Simulation summary

Q: What does DFT (PBE) give for rock salt LaP?
A: The unit-cell volume (8 atoms) is 221.7 Å³.

Task: estimate the DFT (PBE) result for Ba3Ca3GaBiO2 in P-4m2.
Answer: unit cell volume (10 atoms) 276.3 Å³ and volume per atom 27.63 Å³

Q: What does DFT (r2SCAN) give for CdBi2O6 in P-31m?
A: The unit cell volume (Z = 1) is 127.9 Å³.

Q: What does BEEF-vdW give for D022 TiAl3 in I4/mmm?
A: The unit-cell volume (Z = 2) is 126.7 Å³ and the volume per atom is 15.84 Å³.

Task: estimate the MACE-MPA-0 (machine-learned potential) result for LuNb2Al4 in I4/mmm.
Answer: unit-cell volume 254.6 Å³ and number of atoms in the cell 14

Task: estimate the PET-OMat-S (machine-learned potential) result for SiNb2N3 in P-3m1.
Answer: unit cell volume 119.8 Å³ and number of formula units Z 2

Q: What does DFT (PBEsol) give for rhombohedral K2Sn2O3?
A: The unit cell volume (hexagonal axes, Z = 3) is 442.7 Å³.

Q: What does DFT (r2SCAN) give for Ba3BiSnO4 in P-1?
A: The unit-cell volume is 490.5 Å³ and the number of formula units Z is 2.

Task: estimate the DFT (r2SCAN) result for BaPbHfZrO6 in Cm.
Answer: conventional cell volume (20 atoms) 292.8 Å³

Q: What does DFT (LDA) give for NaCdBr3 in R-3?
A: The unit cell volume (hexagonal axes, 30 atoms) is 808.9 Å³.

Q: What does DFT (PBE) give for TaVIr2 in P4/mmm?
A: The cell volume V (4 atoms) is 59.95 Å³ and the volume per atom is 14.99 Å³.

Q: What does DFT (PBEsol) give for Ba3CaN2O in P4/mmm?
A: The unit cell volume is 166.7 Å³ and the number of formula units Z is 1.

Q: What does DFT (PBEsol) give for In6SbAs5 in P3m1?
A: The volume of the conventional unit cell (12 atoms) is 350.9 Å³.

Q: What does DFT (r2SCAN) give for Zr2TiSnO8 in C222?
A: The unit cell volume (Z = 2) is 324.4 Å³ and the volume per atom is 13.52 Å³.

Task: estimate the MS0 result for Ag2CdSiSe4 in I-42m.
Answer: volume of the unit cell (16 atoms) 410.2 Å³

Q: What does r²SCAN-L give for Ag4Cl3Br in Pm-3m?
A: The unit cell volume is 178.2 Å³ and the number of formula units Z is 1.

Task: estimate the DFT (r2SCAN) result for La2Ni3 in Immm.
Answer: conventional cell volume (Z = 2) 189.8 Å³ and volume per atom 18.98 Å³

Task: estimate the DFT (r2SCAN) result for U2Si in P6/mmm.
Answer: unit cell volume 53.25 Å³ and number of formula units Z 1

Task: estimate the hybrid DFT (HSE06) result for Na2HgBi in Cmcm.
Answer: unit cell volume 463.3 Å³ and number of formula units Z 4

Task: estimate the r²SCAN+rVV10 result for ZnIn2SnP4 in I-42m.
Answer: unit cell volume 382.4 Å³, number of atoms in the cell 16 and volume per atom 23.90 Å³

Task: estimate the PET-OMat-S (machine-learned potential) result for Al6PSb5 in Pm.
Answer: volume of the unit cell 341.5 Å³, number of formula units Z 1 and volume per atom 28.46 Å³

Task: estimate the DFT (r2SCAN) result for Ir32ZnAl31 in Im-3m.
Answer: unit cell volume 1715 Å³ and number of atoms in the cell 128

Q: What does r²SCAN+rVV10 give for ScTh4O4S5 in I4/mmm?
A: The volume of the conventional unit cell is 512.4 Å³ and the number of formula units Z is 2.

Task: estimate the DFT (PBEsol) result for CdZnS2 in P-4m2.
Answer: conventional cell volume 87.48 Å³ and number of atoms in the cell 4

Q: What does DFT (r2SCAN) give for Ba2Sr3Zn2 in Cmmm?
A: The cell volume V (14 atoms) is 599.5 Å³ and the volume per atom is 42.82 Å³.

Task: estimate the DFT (LDA) result for Sc3AlN4 in Cmmm.
Answer: volume of the unit cell (16 atoms) 163.8 Å³

Task: estimate the DFT (r2SCAN) result for MgCuP in P4/nmm.
Answer: conventional cell volume 89.78 Å³, number of formula units Z 2 and volume per atom 14.96 Å³

Task: estimate the hybrid DFT (HSE06) result for half-Heusler LaPdBi.
Answer: conventional cell volume 329.5 Å³ and number of formula units Z 4

Q: What does SevenNet-0 (machine-learned potential) give for MgV2Rh3 in P4/mmm?
A: The unit-cell volume is 86.60 Å³, the number of atoms in the cell is 6 and the volume per atom is 14.43 Å³.

Q: What does PET-OMat-S (machine-learned potential) give for CeAu2Ga2 in I4/mmm?
A: The conventional cell volume is 211.9 Å³, the number of atoms in the cell is 10 and the volume per atom is 21.19 Å³.

Task: estimate the MACE-MPA-0 (machine-learned potential) result for Sr2MgReSe6 in Fm-3m.
Answer: volume of the conventional unit cell 1050 Å³ and number of atoms in the cell 40

Task: estimate the DFT (r2SCAN) result for LaAuCd2 in Cmcm.
Answer: unit-cell volume 387.7 Å³ and number of formula units Z 4